DFT results

Within PBEsol, modified-fluorite O2Ru is found to have a volume of the conventional unit cell (12 atoms) of 111.8 Å³.

Hf4InMn (C2/c, #15) was studied in r²SCAN, where its unit-cell volume equals 505.2 Å³, its number of formula units Z equals 4 and its volume per atom equals 21.05 Å³.

Within PET-MAD-S 1.6 (machine-learned potential), MoRu2 (I4/mmm, #139) is found to have a unit cell volume (6 atoms) of 85.66 Å³ and a volume per atom of 14.28 Å³.

Within PBE, GaHg2Pb2Pt (R-3m, #166) is found to have a volume of the conventional unit cell (hexagonal axes, Z = 3) of 474.5 Å³.